Calculated properties

Rb2Be2Si2O7 [Pnn2, #34] by r2SCAN => max. thickness-shear k² 0.1 %
La3MgGa3Si2O14 [P321, #150] by PBEsol => max. thickness-shear k² 0.1 %, largest thin-film transverse piezoelectric coefficient e31,f 0.23 C m⁻², largest ratio of the squared effective piezoelectric coefficient e31,f to the absolute permittivity 0.3 GPa